DFT results

At the r2SCAN meta-GGA level, BaAuP (P6<sub>3</sub>/mmc) shows a magnetic moment of 0.00 μB/formula unit.
According to HSE06 hybrid DFT, Sr<sub>2</sub>GaSbO<sub>6</sub> (I4/m) has a magnetic moment of 0.00 μB/formula unit.
At the r2SCAN meta-GGA level, SiB<sub>4</sub>O<sub>8</sub> (Pba2) shows a magnetic moment of 0.00 μB/formula unit.
At the r2SCAN meta-GGA level, Ni<sub>14</sub>BeGe<sub>5</sub> (P4/nmm) shows a magnetic moment of 0.00 μB/formula unit.
At the AM05+U level, Ba<sub>3</sub>SrCu<sub>2</sub>Si<sub>4</sub>O<sub>14</sub> (Cm) (remark: another spin order may be lower) shows a magnetic moment of 2.00 μB/formula unit.
According to DFT (PBEsol), RuAuF6 (R-3) (remark: not the ground state) has a magnetic moment of 3.00 μB/formula unit.
According to r2SCAN meta-GGA, CaRuO3 (Pnma) has a magnetic moment of 2.0 μB/formula unit.
At the r2SCAN meta-GGA level, AgCdGaTeSe<sub>2</sub> (C222<sub>1</sub>) shows a magnetic moment of 0.00 μB/formula unit.
According to r2SCAN meta-GGA, NbRe2B (Cmcm) has a magnetic moment of 0.00 μB/formula unit.
According to r2SCAN meta-GGA, LaYRu<sub>4</sub>Si<sub>4</sub> (Cmmm) has a magnetic moment of 0.00 μB/formula unit.
At the r2SCAN meta-GGA level, CrIr<sub>3</sub> (R-3m) (remark: doubtful: two programs disagree under PBEsol; another spin order may be lower) shows a magnetic moment of 1.29 μB/formula unit.
At the r2SCAN meta-GGA level, NaNiSi<sub>2</sub>O<sub>6</sub> (C2/c) (remark: the magnetic order is undecided) shows a magnetic moment of 1.0 μB/formula unit.
At the r2SCAN meta-GGA level, NaTa<sub>3</sub>N<sub>5</sub> (Cmcm) shows a magnetic moment of 0.00 μB/formula unit.
According to PBE0, PdNiCl6 (R-3) (remark: not the ground state) has a magnetic moment of 2.0 μB/formula unit.
At the r2SCAN meta-GGA level, K2Li3InO4 (P21/c) shows a magnetic moment of 0.00 μB/formula unit.
At the r²SCAN+rVV10 level, CaInSnH (P3m1) shows a magnetic moment of 0.00 μB/formula unit.